Calculated properties

Task: estimate the PBEsol result for Ti4Co3Pt (C2/m).
Answer: conventional cell volume (Z = 2) 213.5 Å³

Q: What does r2SCAN+SOC give for CuCdAlS$_{3}$ (Cm)?
A: The volume of the unit cell is 245.4 Å³ and the number of atoms in the cell is 12.

Task: estimate the r2SCAN+rVV10 result for CsBi$_{2}$ClF$_{6}$ (P$\bar{3}$m1).
Answer: unit cell volume (10 atoms) 177.0 Å³

Q: What does r²SCAN give for Ca$_{2}$Au$_{2}$Al (C2/c)?
A: The volume of the conventional unit cell is 466.0 Å³ and the number of atoms in the cell is 20.

Task: estimate the PBE result for LaYAl$_{2}$O$_{6}$ (P2$_{1}$/m).
Answer: cell volume V 217.0 Å³ and number of formula units Z 2

Q: What does r²SCAN give for Cs$_{2}$SiAs$_{2}$ (Ibam)?
A: The cell volume V is 723.2 Å³ and the number of atoms in the cell is 20.

Task: estimate the PBEsol result for LiLuTe$_{2}$ (P$\bar{3}$m1).
Answer: unit cell volume 105.3 Å³ and number of atoms in the cell 4

Task: estimate the r2SCAN+rVV10 result for Cs$_{2}$Ag$_{2}$TiS$_{4}$ (P4$_{2}$/mcm).
Answer: cell volume 490.3 Å³ and number of atoms in the cell 18